Within HSE06, TaCu₃SeS₃ (No. 160) is found to have a volume of the unit cell (hexagonal axes, 24 atoms) of 498.7 Å³ and a volume per atom of 20.78 Å³.
K2PbI4 (C2/m) was studied in r²SCAN, where its volume of the unit cell (Z = 2) equals 620.4 Å³ and its volume per atom equals 44.31 Å³.
Within PBEsol, elemental antimony (No. 221) is found to have a volume of the unit cell (1 atom) of 28.75 Å³.
Within r2SCAN+U+rVV10, SnTiO₂ (No. 10) is found to have a volume of the unit cell (80 atoms) of 1179 Å³.
Ga₃InAl₂P₆ (No. 8) was studied in GFN1-xTB (tight binding), where its volume of the unit cell (Z = 2) equals 540.8 Å³ and its volume per atom equals 22.53 Å³.
Within r2SCAN+rVV10, CaBrCl (Pnma) is found to have a volume of the unit cell of 289.0 Å³ and a number of formula units Z of 4.
Mo₂Co₂Si₃Ge (No. 99) was studied in LDA, where its volume of the unit cell equals 97.22 Å³ and its number of atoms in the cell equals 8.
Within vdW-DF3-opt2, wurtzite GaN (P63mc) is found to have a volume of the unit cell (4 atoms) of 46.32 Å³ and a volume per atom of 11.58 Å³.
Bi₂GaScO₆ (No. 146) was studied in WC, where its volume of the unit cell (hexagonal axes, 30 atoms) equals 385.5 Å³.
Within SevenNet-l3i5+D3(BJ) (machine-learned potential), YTaBr7F (P1) is found to have a volume of the unit cell of 314.8 Å³, a number of formula units Z of 1 and a volume per atom of 31.48 Å³.
Within PBEsol, IrMgP (No. 14) is found to have a volume of the unit cell (Z = 4) of 183.4 Å³.
BiSbSeTe2 (Cm) was studied in PBEsol, where its volume of the unit cell equals 613.9 Å³ and its number of atoms in the cell equals 20.
Within r2SCANh, Bi₈Y₇PbSr₁₆O₄₈ (No. 2) is found to have a volume of the unit cell (Z = 1) of 1181 Å³.
Within r2SCAN+U, NbMnBa₄O₈ (No. 65) is found to have a volume of the unit cell (28 atoms) of 444.1 Å³.
Pt₂Pd (No. 164) was studied in r²SCAN, where its volume of the unit cell equals 45.54 Å³ and its number of atoms in the cell equals 3.
Within r2SCAN+rVV10, LuTlO₂ (No. 166) is found to have a volume of the unit cell (hexagonal axes, 24 atoms) of 394.8 Å³.
Within HSE06, Si₇C (No. 115) is found to have a volume of the unit cell (Z = 1) of 137.9 Å³ and a volume per atom of 17.24 Å³.
MoVTe4 (P-6m2) was studied in optB88-vdW, where its volume of the unit cell equals 161.1 Å³ and its number of formula units Z equals 1.
Within r2SCAN+rVV10, NaK₂Rb₃Br₆ (No. 12) is found to have a volume of the unit cell (Z = 2) of 858.7 Å³.
Within r2SCAN+rVV10, Ba2InO3Cl (P4/nmm) is found to have a volume of the unit cell of 266.3 Å³ and a number of atoms in the cell of 14.
Ni₂CoGe (No. 123) was studied in r²SCAN, where its volume of the unit cell equals 44.28 Å³ and its number of atoms in the cell equals 4.
Within r2SCAN+U, SnTiMn₂Li₄O₈ (No. 17) is found to have a volume of the unit cell of 320.6 Å³ and a number of atoms in the cell of 32.
Cd3AlB8 (P6/mmm) was studied in LDA, where its volume of the unit cell equals 119.1 Å³, its number of atoms in the cell equals 12 and its volume per atom equals 9.924 Å³.
Within r²SCAN, Co2Al2Si3 (P-1) is found to have a volume of the unit cell (14 atoms) of 199.5 Å³.